Sr$_{2}$HfZrN$_{4}$ [R-3m], temperature: 300, bands: hse06, carriers: electrons, doping: 19 | AMSET without the carriers' screening of phonons (r2SCAN's bands fitted to HSE06's, with spin-orbit coupling) | thermoelectric power from AMSET for 10¹⁹ electrons/cm³ at 300 K -201 μV/K | peak n-type thermoelectric power factor S²σ at 300 K from AMSET 12.8 μW/(cm K²) | n-type PF_max at 300 K (AMSET, best axis) 13.7 μW/(cm K²) | thermoelectric power factor (PF) anisotropy ratio, best/worst axis, with electron doping optimised for the best axis (AMSET, T = 300 K) 1.1 | zT_max (n-type, 300 K, assumed κ$_{lat}$) 0.36